Within DFT (PBEsol), PbSi₃C₂Ge₂ [Cm] is found to have a mean radius of the first coordination shell around the lead site of 2.601 Å.

Within r2SCAN+rVV10, BiNiNbO₅ [Pm] is found to have a theoretical density of 6.67 g/cm^3, an E_compound − E_competing phases of 188 meV/atom and a cohesive energy per atom of 5.44 eV/atom.

Na₂Sr₂Ti₄VSi₂O₁₆(PO₄) [C2] was studied in DFT (r2SCAN), where its high-frequency relative permittivity equals 4.09, its minimum optical phonon frequency at q = 0 equals 52 cm-1, its maximum zone-center phonon frequency with LO-TO splitting equals 1072 cm-1 and its average polar-mode frequency ⟨ω⟩ equals 112 cm-1.

Sc₂TiO₅ [Cmcm] was studied in DFT (r2SCAN), where its theoretical density equals 3.62 g/cm^3 and its cohesive energy per atom equals 7.02 eV/atom.